{"formula": "ScNi4As2", "sg": "P42/mnm", "xc": "r2SCAN", "plasma frequency along the a axis [eV]": 2.4, "Drude plasma energy ħω_p in the c direction [eV]": 3.8}
{"formula": "AlRh2Sc", "sg": "Fm-3m", "xc": "r2SCAN", "free-carrier plasma frequency [eV]": 2.8, "square root of the mean-square Fermi velocity [×10⁶ m/s]": 0.63, "N(EF) for both spins [per eV per atom]": 0.11, "λe-ph": 0.05, "electron-phonon coupling parameter for transport": 0.05, "phonon energy at which the cumulative transport electron-phonon coupling reaches half its total [meV]": 22}
{"formula": "VW2Mo", "sg": "F-43m", "xc": "PBEsol with spin–orbit coupling", "free-carrier plasma frequency [eV]": 6.9, "square root of the mean-square Fermi velocity [×10⁶ m/s]": 0.78, "ω_log [meV]": 23, "Allen–Dynes root-mean-square phonon frequency ω2 [meV]": 26, "λ⟨ω²⟩ [meV²]": 140, "λ-weighted median phonon energy [meV]": 24}
{"formula": "Hf3Te2", "sg": "I4/mmm", "xc": "r2SCAN", "free-carrier plasma frequency [eV]": 3.0, "square root of the mean-square Fermi velocity [×10⁶ m/s]": 0.49, "N(EF) for both spins [per eV per atom]": 0.36, "λe-ph": 0.37, "electron-phonon coupling parameter for transport": 0.48, "phonon energy at which the cumulative transport electron-phonon coupling reaches half its total [meV]": 7.9}
{"formula": "Ge5Te6", "sg": "R-3m", "xc": "r2SCAN", "free-carrier plasma frequency [eV]": 3.1, "square root of the mean-square Fermi velocity [×10⁶ m/s]": 0.41, "N(EF) for both spins [per eV per atom]": 0.62, "λe-ph": 0.89, "electron-phonon coupling parameter for transport": 0.89, "phonon energy at which the cumulative transport electron-phonon coupling reaches half its total [meV]": 8.7}
{"formula": "Zr4C2SbSe", "sg": "P-6m2", "xc": "r2SCAN", "free-carrier plasma frequency [eV]": 3.8, "square root of the mean-square Fermi velocity [×10⁶ m/s]": 0.49, "N(EF) for both spins [per eV per atom]": 0.40, "λe-ph": 0.57, "electron-phonon coupling parameter for transport": 0.55, "phonon energy at which the cumulative transport electron-phonon coupling reaches half its total [meV]": 18}
{"formula": "CuPt3Ca2Si4", "sg": "P-4m2", "xc": "r2SCAN", "plasma frequency along the a axis [eV]": 5.7, "Drude plasma energy ħω_p in the c direction [eV]": 2.8}
{"formula": "TlPdTb", "sg": "P-62m", "xc": "r2SCAN", "free-carrier plasma frequency [eV]": 3.6, "square root of the mean-square Fermi velocity [×10⁶ m/s]": 0.35, "N(EF) for both spins [per eV per atom]": 0.86, "λe-ph": 0.71, "electron-phonon coupling parameter for transport": 0.62, "phonon energy at which the cumulative transport electron-phonon coupling reaches half its total [meV]": 9.5}
{"formula": "Pt3Ca2Si", "sg": "R-3m", "xc": "PBEsol with spin–orbit coupling", "plasma frequency along the a axis [eV]": 3.4, "Drude plasma energy ħω_p in the c direction [eV]": 5.6}
{"formula": "InNiGd", "sg": "P-62m", "xc": "PBEsol", "spin-resolved plasma frequency (majority channel) [eV]": 2.5, "majority-spin electronic density of states N_↑(EF) [per eV per atom]": 0.43, "λ (majority spin)": 0.58, "electron–phonon transport coupling constant λtr for majority-spin carriers": 0.55, "Drude plasma energy ħω_p in the minority-spin channel [eV]": 2.4, "density of states at the Fermi energy in the minority spin channel [per eV per atom]": 0.51}
{"formula": "antiperovskite PbLa3C", "xc": "PBEsol with spin–orbit coupling", "free-carrier plasma frequency [eV]": 2.8, "square root of the mean-square Fermi velocity [×10⁶ m/s]": 0.40, "N(EF) for both spins [per eV per atom]": 0.51, "λe-ph": 0.73, "electron-phonon coupling parameter for transport": 0.76, "phonon energy at which the cumulative transport electron-phonon coupling reaches half its total [meV]": 10}
{"formula": "LaOs2Si2", "sg": "I4/mmm", "xc": "r2SCAN", "plasma frequency along the a axis [eV]": 3.4, "Drude plasma energy ħω_p in the c direction [eV]": 5.5}
{"formula": "ZnPt3Ca2", "sg": "R-3m", "xc": "r2SCAN", "free-carrier plasma frequency [eV]": 4.0, "square root of the mean-square Fermi velocity [×10⁶ m/s]": 0.61, "N(EF) for both spins [per eV per atom]": 0.29, "λe-ph": 0.20, "electron-phonon coupling parameter for transport": 0.20, "phonon energy at which the cumulative transport electron-phonon coupling reaches half its total [meV]": 12}
{"formula": "Au2PdMg", "sg": "P4/mmm", "xc": "r2SCAN", "free-carrier plasma frequency [eV]": 5.7, "square root of the mean-square Fermi velocity [×10⁶ m/s]": 1.05, "ω_log [meV]": 11, "Allen–Dynes root-mean-square phonon frequency ω2 [meV]": 15, "λ⟨ω²⟩ [meV²]": 29, "λ-weighted median phonon energy [meV]": 10}
{"formula": "Fe3Ge", "sg": "Pm-3m", "xc": "PBEsol", "spin-resolved plasma frequency (majority channel) [eV]": 1.8, "majority-spin electronic density of states N_↑(EF) [per eV per atom]": 0.10, "λ (majority spin)": 0.10, "electron–phonon transport coupling constant λtr for majority-spin carriers": 0.10, "Drude plasma energy ħω_p in the minority-spin channel [eV]": 3.1, "density of states at the Fermi energy in the minority spin channel [per eV per atom]": 0.59}
{"formula": "Ga3Pd2Mg2", "sg": "C2/m", "xc": "r2SCAN", "free-carrier plasma frequency [eV]": 5.6, "square root of the mean-square Fermi velocity [×10⁶ m/s]": 0.89, "N(EF) for both spins [per eV per atom]": 0.26, "λe-ph": 0.40, "electron-phonon coupling parameter for transport": 0.39, "phonon energy at which the cumulative transport electron-phonon coupling reaches half its total [meV]": 12}
{"formula": "SnPt2Y", "sg": "P6_3/mmc", "xc": "r2SCAN", "free-carrier plasma frequency [eV]": 4.8, "square root of the mean-square Fermi velocity [×10⁶ m/s]": 0.65, "ω_log [meV]": 12, "Allen–Dynes root-mean-square phonon frequency ω2 [meV]": 14, "λ⟨ω²⟩ [meV²]": 59, "λ-weighted median phonon energy [meV]": 11}
{"formula": "Ti5Ge4", "sg": "Pnma", "xc": "PBEsol", "free-carrier plasma frequency [eV]": 1.6, "square root of the mean-square Fermi velocity [×10⁶ m/s]": 0.17, "N(EF) for both spins [per eV per atom]": 0.55, "λe-ph": 0.25, "electron-phonon coupling parameter for transport": 0.25, "phonon energy at which the cumulative transport electron-phonon coupling reaches half its total [meV]": 23}
{"formula": "NiW2B2", "sg": "Immm", "xc": "PBEsol with spin–orbit coupling", "free-carrier plasma frequency [eV]": 2.4, "square root of the mean-square Fermi velocity [×10⁶ m/s]": 0.29, "N(EF) for both spins [per eV per atom]": 0.25, "λe-ph": 0.22, "electron-phonon coupling parameter for transport": 0.23, "phonon energy at which the cumulative transport electron-phonon coupling reaches half its total [meV]": 21}
{"formula": "D022 TaAl3", "sg": "I4/mmm", "xc": "r2SCAN", "free-carrier plasma frequency [eV]": 1.9, "square root of the mean-square Fermi velocity [×10⁶ m/s]": 0.31, "N(EF) for both spins [per eV per atom]": 0.23, "λe-ph": 0.13, "electron-phonon coupling parameter for transport": 0.12, "phonon energy at which the cumulative transport electron-phonon coupling reaches half its total [meV]": 36}
{"formula": "Rh5La2B4", "sg": "Fmmm", "xc": "r2SCAN", "free-carrier plasma frequency [eV]": 2.7, "square root of the mean-square Fermi velocity [×10⁶ m/s]": 0.34, "ω_log [meV]": 21, "Allen–Dynes root-mean-square phonon frequency ω2 [meV]": 32, "λ⟨ω²⟩ [meV²]": 350, "λ-weighted median phonon energy [meV]": 16}
{"formula": "Pt8Ti", "sg": "I4/mmm", "xc": "r2SCAN", "free-carrier plasma frequency [eV]": 6.0, "square root of the mean-square Fermi velocity [×10⁶ m/s]": 0.46, "ω_log [meV]": 13, "Allen–Dynes root-mean-square phonon frequency ω2 [meV]": 14, "λ⟨ω²⟩ [meV²]": 75, "λ-weighted median phonon energy [meV]": 13}
{"formula": "HfGe", "sg": "Fm-3m", "xc": "PBEsol with spin–orbit coupling", "free-carrier plasma frequency [eV]": 2.1, "square root of the mean-square Fermi velocity [×10⁶ m/s]": 0.42, "ω_log [meV]": 12, "Allen–Dynes root-mean-square phonon frequency ω2 [meV]": 18, "λ⟨ω²⟩ [meV²]": 59, "λ-weighted median phonon energy [meV]": 10}
{"formula": "In3CuPd2La3", "sg": "P-62m", "xc": "r2SCAN", "plasma frequency along the a axis [eV]": 2.4, "Drude plasma energy ħω_p in the c direction [eV]": 4.6}